DFT results

According to PBEsol, CdMg₃O₄ (R-3m) has a conventional cell volume (hexagonal axes) of 246.2 Å³, a number of atoms in the cell of 24 and a volume per atom of 10.26 Å³.
According to PBE, HfZrGe₂O₈ (I-4) has a conventional cell volume of 255.6 Å³ and a number of formula units Z of 2.
According to r2SCAN, EuMg(CO₃)₂ (R-3) has a conventional cell volume (hexagonal axes) of 343.2 Å³ and a number of atoms in the cell of 30.
At the HSE03 level, Rb₂NaCe₃S₆ (C2/m) shows a conventional cell volume of 692.8 Å³, a number of formula units Z of 2 and a volume per atom of 28.87 Å³.
According to LDA, Mg3S2 (R32) has a conventional cell volume (hexagonal axes) of 310.3 Å³, a number of formula units Z of 3 and a volume per atom of 20.68 Å³.
According to PBE, TaCl₄ (C2/m) has a conventional cell volume of 631.4 Å³ and a number of formula units Z of 4.
According to r2SCAN+D3, LBO (LiB₃O₅) has a conventional cell volume of 315.7 Å³, a number of formula units Z of 4 and a volume per atom of 8.770 Å³.
According to PBEsol, cubic Laves phase LaRh₂ has a conventional cell volume (Z = 8) of 435.4 Å³.
According to PBEsol, Al₇N₂P₂As₃ (Cm) has a conventional cell volume (28 atoms) of 496.1 Å³.
According to rVV10, In₄TeSeS₂ (P3m1) has a conventional cell volume of 243.2 Å³ and a number of formula units Z of 1.
According to r2SCAN+rVV10, LiBiS₂ (C2/c) has a conventional cell volume of 682.2 Å³, a number of formula units Z of 8 and a volume per atom of 21.32 Å³.
At the MACE-MPA-0 (machine-learned potential) level, CoAu2Ni3Si6 (P4mm) (remark: doubtful: it relaxed to a cell whose proportions differ from the given one's by over 8%) shows a conventional cell volume of 156.4 Å³ and a number of atoms in the cell of 12.